## MgIn2GeN4 in I-42m, (110) surface plane
r2SCAN+rVV10 results
surface electron affinity Eea calculated with a semilocal XC functional: 4.36 eV
semilocal ionisation potential IP = E_vac − EV: 5.71 eV

## Zn2NCl in Pna21, (110) surface plane
r2SCAN+rVV10 results
remark: from the mean of two faces 0.9 eV apart
surface electron affinity Eea calculated with a semilocal XC functional: 4.07 eV
semilocal ionisation potential IP = E_vac − EV: 6.57 eV

## Tb2TeS2 in Immm, (011) surface plane
r2SCAN+rVV10 results
remark: 4f levels left out
surface electron affinity Eea calculated with a semilocal XC functional: 3.74 eV
semilocal ionisation potential IP = E_vac − EV: 5.81 eV